First-principles data

## monoclinic ordered Rb0.5Li0.5TlBr0.5Cl1.5 in No. 6
HSE06 results
theoretical bandgap energy: 4.16 eV

## hexagonal CsLaTe2 in No. 194
r²SCAN+rVV10 results
shortest La–Te bond length: 3.25 angstrom
shortest Cs–Te bond length: 3.81 angstrom

## CaZn2GaAl in Imm2
r2SCAN results
density of states at the Fermi level: 0.35 per eV per atom

## V3Cr3Si2 in R32
r2SCAN results
density of states at the Fermi level: 0.43 per eV per atom

## W3MoSe4S4 in P-6m2
HSE06 results
theoretical bandgap energy: 0.85 eV

## hexagonal Ba3LuRuIrO9 in No. 186
r²SCAN shifted to the HSE06 gap results
long-wavelength refractive index: 2.69
clamped-ion dielectric permittivity ε(∞): 7.26
refractive index at 589 nm: 1.58
optical anisotropy Δn in the long-wavelength limit: 0.666
birefringence at a wavelength of 589 nm: 0.284
direct optical absorption onset E_onset at 1 μm⁻¹: 1.46 eV

## triclinic Na2Cu5Si4O14 in No. 2
r²SCAN+U results
shortest Si–O bond length: 1.61 angstrom
shortest Cu–O bond length: 1.87 angstrom
shortest Na–O bond length: 2.30 angstrom

## cubic MgO in No. 225, substitutional B on the Mg site paired with substitutional Ga on the Mg site
PBE0 results
remark: B_Mg–Ga_Mg(-3) has rearranged away from the named sites; the host may rearrange around B_Mg–Ga_Mg(-3); some electrons of B_Mg–Ga_Mg(-3) may be the host's own; some electrons of B_Mg(-2) may be the host's own
pair binding energy (isolated defects minus complex) for B_{Mg}′′ + Ga_{Mg}′ -> (B_{Mg}–Ga_{Mg})′′′: 1.59 eV

## rhombohedral Tl3VF6 in No. 166
r²SCAN+U results
Curie-Weiss temperature θCW: -0.69 K

## rhombohedral Lu3ScO6 in No. 148, substitutional Cr on the Sc site, Wyckoff position 3a (0, 0, 0)
HSE06 results
transition level ε(+1/+2) measured from the VBM: 0.24 eV
transition level ε(+1/+2) measured down from the CBM: 5.71 eV
transition level ε(0/+1) measured from the VBM: 1.57 eV
transition level ε(0/+1) measured down from the CBM: 4.38 eV
transition level ε(-1/0) measured from the VBM: 5.41 eV
transition level ε(-1/0) measured down from the CBM: 0.54 eV

## cubic Sm4IrTl in No. 216, (100) facet
r2SCAN results
surface energy γ: 1.12 J/m^2

## hexagonal ScZrSnC in No. 186
rVV10 results
average volume per atom: 18.5 A^3/atom

## cubic HfNi4Pt in No. 216
r2SCAN results
min. optical phonon freq. at Γ (imag. as negative): 124.5 cm-1

## MgFe6As4 in P-6m2
r2SCAN results
average volume per atom: 14.3 A^3/atom

## I4/mmm MoSi2(110) on P63/mmc MoSe2(0001)
r²SCAN+rVV10 with HSE06 band edges results
remark: this method failed a lab check: a barrier's change between two metals on one substrate
n-type barrier height: 0.411 eV
p-type barrier height: 0.990 eV

## Ca2MnGaS5 in Cmc21
r2SCAN results
average on-site force constant of Ca: 73 N/m
average on-site force constant of Mn: 128 N/m
average on-site force constant of Ga: 190 N/m
average on-site force constant of S: 114 N/m

## cubic K6BaBr8 in No. 225
r²SCAN+rVV10 results
bulk modulus B: 14 GPa

## Zn2Ge2P2SbAs in P1, +0.8% biaxial strain in the (001) plane
HSE06 results
lattice parameter a: 5.736 angstrom
b lattice parameter: 5.759 angstrom
unit cell dimension c: 6.831 angstrom
density: 4.848 g/cc
⟨dNN⟩: 2.404 angstrom
shortest bond length from Zn to its first coordination sphere: 2.379 angstrom

## orthorhombic MgGaAlO4 in No. 74
HSE06 results
density: 4.442 g/cc
⟨dNN⟩: 1.934 angstrom
lattice parameter a: 5.762 angstrom
b lattice parameter: 5.839 angstrom
unit cell dimension c: 8.223 angstrom
average Ga-site bond length (6 nearest neighbors): 1.984 angstrom

## Li2AuSn in F-43m
r2SCAN results
single-crystal elastic constant C11: 79.4 GPa
single-crystal elastic constant C12: 57.8 GPa
single-crystal elastic constant C44: 51.6 GPa

## r-BS
optB86b-vdW results
average volume per atom: 13.7 A^3/atom

## monoclinic AuAsO2 in No. 5
r²SCAN+rVV10 results
single-crystal elastic constant C46: 2.6 GPa

## tetragonal Ti2FeRh5B2 in No. 127
r2SCAN results
average volume per atom: 12.5 A^3/atom

## tetragonal Pt2TiGa in No. 139
r2SCAN results
magnetic moment on the platinum atom: 0.13 μB
magnetic moment on the titanium atom: 0.47 μB
magnetic moment on the gallium atom: 0.04 μB